Simulation summary

Crystal & Symmetry & Method & Remark & Minimum phonon frequency (negative if imaginary) [cm⁻¹] & Upper limit of the phonon spectrum [cm⁻¹] \\
\hline
orthorhombic WO3 & Pbcm & DFT (r2SCAN) & has imaginary modes & -54 & 1087 \\